cubic Y$_{2}$Ru$_{2}$O$_{7}$ [Fd$\bar{3}$m], (100) slab, top layer half a plane of Y$_{2}$Ru$_{2}$, then O
functional: r²SCAN
outer atoms move out from slab middle (Y): -0.44 Å
outer atoms move out from slab middle (Ru): -0.93 Å

tetragonal Co$_{5}$Al$_{4}$Si [P4/mmm], (001) slab, top layer half a plane of Si, then Co
functional: r²SCAN
outer atoms move out from slab middle (Si): -0.30 Å

rhombohedral Hf$_{3}$NbC$_{4}$ [R$\bar{3}$m], (01$\bar{1}$8) slab, top layer Hf$_{3}$NbC$_{4}$, then Hf$_{3}$NbC$_{4}$
functional: r²SCAN
outer atoms move out from slab middle (C): 0.00 Å
outer atoms move out from slab middle (Hf): -0.07 Å
outer atoms move out from slab middle (Nb): -0.22 Å

monoclinic HfNb$_{8}$ [C2/m], (11$\bar{3}$) slab, top layer HfNb$_{8}$, then HfNb$_{8}$
functional: r²SCAN
outer atoms move out from slab middle (Nb): -0.12 Å
outer atoms move out from slab middle (Hf): 0.02 Å

frohbergite (FeTe$_{2}$), (010) slab, top layer Te, then Fe
functional: r²SCAN
outer atoms move out from slab middle (Te): 0.07 Å

double perovskite Ba$_{2}$MnMoO$_{6}$, (110) slab, top layer 2 O, then Ba$_{2}$MnMoO$_{2}$
functional: r2SCAN+U
outer atoms move out from slab middle (O): -0.12 Å

rhombohedral Ti$_{2}$C [R$\bar{3}$m], (10$\bar{1}$1) slab, top layer Ti, then C
functional: r²SCAN
outer atoms move out from slab middle (Ti): -0.17 Å

orthorhombic Ca$_{2}$Au [Pnma], (101) slab, top layer CaAu, then Ca
functional: r²SCAN
outer atoms move out from slab middle (Ca): 0.00 Å
outer atoms move out from slab middle (Au): -0.32 Å

FePO4 [Cmcm], (112) surface, ending in O over O, O and PO
functional: r2SCAN+U
outer atoms move out from slab middle (O): 0.01 Å

CaCu4P3 [P4/mmm], (102) surface, ending in Cu over P
functional: r²SCAN
outer atoms move out from slab middle (Cu): -0.62 Å

cubic GeTe, (311) slab, top layer half a plane of Ge, then Te
functional: r2SCAN+rVV10
outer atoms move out from slab middle (Ge): -0.33 Å

orthorhombic YOF [Pnma], (201) slab, top layer OF, then O
functional: r²SCAN
outer atoms move out from slab middle (F): 0.05 Å
outer atoms move out from slab middle (O): -0.09 Å

Sr2RhF7 [P21/c], (10-2) surface, ending in F over 2 F, F and F
functional: r²SCAN
outer atoms move out from slab middle (F): -0.15 Å

orthorhombic HoPdAs [Pnma], (100) slab, top layer Ho, then Pd
functional: r²SCAN
outer atoms move out from slab middle (Ho): -0.23 Å

monoclinic AgCuSnTe$_{3}$ [P2$_{1}$/m], (101) slab, top layer Sn, then Te
functional: r2SCAN+rVV10
outer atoms move out from slab middle (Sn): -0.40 Å

orthorhombic SrMgF$_{4}$ [Cmc2$_{1}$], (010) slab, top layer F, then SrF
functional: r²SCAN
outer atoms move out from slab middle (F): -0.06 Å

columbite-type ZnV$_{2}$O$_{6}$, (010) slab, top layer 2 O, then 4 O
functional: r²SCAN
outer atoms move out from slab middle (O): 0.76 Å

orthorhombic CaAu [Cmcm], (001) slab, top layer CaAu, then CaAu
functional: r²SCAN
outer atoms move out from slab middle (Ca): -0.06 Å
outer atoms move out from slab middle (Au): -0.12 Å

Ba2SrO3 [Immm], (101) surface, ending in BaO over SrO
functional: r²SCAN
outer atoms move out from slab middle (Ba): 0.06 Å
outer atoms move out from slab middle (O): -0.29 Å

orthorhombic Ta$_{3}$B$_{4}$ [Immm], (112) slab, top layer B, then TaB
functional: r²SCAN
outer atoms move out from slab middle (B): -0.05 Å

antifluorite K2PtCl6 [Fm-3m], (331) surface, ending in 2 Cl (out of KCl3) over KCl (out of KCl3) and Pt
functional: r2SCAN+rVV10
outer atoms move out from slab middle (Cl): -0.06 Å

Nb2RuB2 [P4/mnc], (101) surface, ending in B over Nb
functional: r²SCAN
outer atoms move out from slab middle (B): -0.15 Å